DFT results

[r2SCAN] Hf₃NbC₄ (Cmmm): rigidity modulus = 208 GPa, E-modulus = 494 GPa, lateral contraction ratio ν = 0.19, mass density = 11.6 g/cm³, inverse volume compressibility = 264 GPa, universal anisotropy index A^U = 0.02
[r²SCAN+rVV10] RbDySe₂ (R3̄m): rigidity modulus = 26 GPa, E-modulus = 66 GPa
[r²SCAN+U] FeCr₂IrO₈ (Cmmm): rigidity modulus = 96.1 GPa, E-modulus = 252 GPa, lateral contraction ratio ν = 0.31, mass density = 6.62 g/cm³, inverse volume compressibility = 218 GPa, universal anisotropy index A^U = 2.3
[r2SCAN] Pd₆Sn₂Sb (P6̄2m): rigidity modulus = 35.9 GPa, E-modulus = 99.1 GPa, lateral contraction ratio ν = 0.38, mass density = 10.7 g/cm³, inverse volume compressibility = 130 GPa, universal anisotropy index A^U = 1.2
[r²SCAN+rVV10] YAlSe₃ (Pm): rigidity modulus = 19.2 GPa, E-modulus = 48.2 GPa, lateral contraction ratio ν = 0.26, mass density = 4.27 g/cm³, inverse volume compressibility = 31.4 GPa, universal anisotropy index A^U = 1.0
[r²SCAN+rVV10] C₁₈H₂₀MnN₄O₈ (P1̄): rigidity modulus = 7.6 GPa, E-modulus = 20.3 GPa, lateral contraction ratio ν = 0.34, mass density = 1.70 g/cm³, inverse volume compressibility = 15.6 GPa, universal anisotropy index A^U = 12
[r2SCAN] Gd₂Zn(SO₄)₂(TeO₃)₂ (P1̄): rigidity modulus = 28.5 GPa, E-modulus = 71.6 GPa, lateral contraction ratio ν = 0.26, mass density = 5.25 g/cm³, inverse volume compressibility = 44.2 GPa, universal anisotropy index A^U = 1.6
[r2SCAN] LiLaNi (Pnma): rigidity modulus = 15 GPa, E-modulus = 39 GPa
[r2SCAN] MoNi6Ga (P4/mmm): rigidity modulus = 97.5 GPa, E-modulus = 256 GPa, lateral contraction ratio ν = 0.31, mass density = 9.50 g/cm³, inverse volume compressibility = 226 GPa, universal anisotropy index A^U = 0.51
[r2SCAN] Ti₄MoN₄ (I4/m): rigidity modulus = 177 GPa, E-modulus = 436 GPa, lateral contraction ratio ν = 0.23, mass density = 6.10 g/cm³, inverse volume compressibility = 274 GPa, universal anisotropy index A^U = 0.16
[r2SCAN] MnAl₂Ge (Cmcm): rigidity modulus = 73 GPa, E-modulus = 177 GPa
[r²SCAN+U] BaMo2O3(PO4)(P2O7) (Cc): rigidity modulus = 39 GPa, E-modulus = 96 GPa